compound  space group  functional  result
W₂CuAl₅  P4/mmm  DFT-r2SCAN  conventional cell volume 116.0 Å³; number of formula units Z 1
SnGeSe₂  Pmc2₁  rVV10  conventional cell volume (8 atoms) 215.4 Å³
Ti₂TaNbRu₂Al₁₀  I4/mmm  DFT-PBEsol  volume of the conventional unit cell 484.2 Å³; number of atoms in the cell 32; volume per atom 15.13 Å³
Sr₃V₂H₂O₅  I4/mmm  DFT-r2SCAN  volume of the conventional unit cell (24 atoms) 319.4 Å³; volume per atom 13.31 Å³
HfO(SO4)  C2/c  DFT-r2SCAN  cell volume V 378.3 Å³; number of atoms in the cell 28
Hg2Zn3S4Se  I-4m2  DFT-r2SCAN  volume of the unit cell 452.0 Å³; number of formula units Z 2
Zr₄TiV₃As₄  C2/m  DFT-r2SCAN  unit cell volume (24 atoms) 404.9 Å³
L12 LuPt₃  Pm-3m  HSEsol  volume of the unit cell (4 atoms) 64.60 Å³; volume per atom 16.15 Å³